Simulation summary

| compound | symmetry | theory | remark | result |
|---|---|---|---|---|
| monoclinic NaLi2Y3S6 | C2/m, No. 12 | r2SCAN-L | - | conventional cell volume (24 atoms) 499.2 Å³ |
| cubic K2SeBr6 | Fm-3m, No. 225 | SevenNet-l3i5 (machine-learned potential) | - | conventional cell volume (Z = 4) 1224 Å³; volume per atom 34.00 Å³ |
| orthorhombic TiAg2 | Cmcm, No. 63 | DFT-r2SCAN | not the ground state | conventional cell volume 202.0 Å³; number of atoms in the cell 12 |
| triclinic WMo2 | P-1, No. 2 | HISS | - | conventional cell volume 92.78 Å³; number of atoms in the cell 6; volume per atom 15.46 Å³ |
| tetragonal Ti8Fe2InGa5 | I4/mmm, No. 139 | DFT-PBEsol | - | conventional cell volume 478.3 Å³; number of atoms in the cell 32; volume per atom 14.95 Å³ |
| orthorhombic Cs2AgVS4 | Fddd, No. 70 | r2SCANh | - | conventional cell volume (64 atoms) 2026 Å³; volume per atom 31.66 Å³ |
| tetragonal Ge5Si | I-4m2, No. 119 | GFN1-xTB (tight binding) | - | conventional cell volume 287.2 Å³; number of atoms in the cell 12 |
| monoclinic Cs2HgGeS4 | C2, No. 5 | r2SCAN+rVV10 | - | conventional cell volume 484.3 Å³; number of formula units Z 2 |
| monoclinic Ta2Mo2SeTe7 | Pm, No. 6 | rVV10 | - | conventional cell volume (12 atoms) 318.3 Å³ |
| Hf2TiGe2 | P4/mbm | DFT-HSE06 | - | conventional cell volume 179.0 Å³; number of formula units Z 2; volume per atom 17.90 Å³ |
| rhombohedral MgCaS2 | R-3m, No. 166 | DFT-PBEsol | - | conventional cell volume (hexagonal axes) 237.4 Å³; number of atoms in the cell 12 |
| orthorhombic Mg2LaPt | Cmcm, No. 63 | DFT-HSE06 | - | conventional cell volume (Z = 4) 375.8 Å³ |
| Ca3ZrHf2O9 | P4/mmm | SevenNet-0 (machine-learned potential) | - | conventional cell volume (Z = 1) 210.4 Å³ |
| monoclinic Ba2HfZrSn4O14 | C2, No. 5 | DFT-HSE06 | - | conventional cell volume 715.1 Å³; number of formula units Z 2 |
| tetragonal As2O3 | P4122, No. 91 | r2SCAN+D4 | - | conventional cell volume 277.0 Å³; number of formula units Z 4 |
| monoclinic SnSi2GeO8 | C2, No. 5 | PET-OMat-S (machine-learned potential) | - | conventional cell volume 389.0 Å³; number of formula units Z 2 |